Calculations on monoclinic lithium europium tetraphosphate (space group C2/c) (600 K) with r2SCAN meta-GGA yield a lattice thermal conductivity (a) of 1.7 W/(m K), a lattice thermal conductivity (b) of 1.6 W/(m K) and a lattice thermal conductivity (c) of 1.4 W/(m K).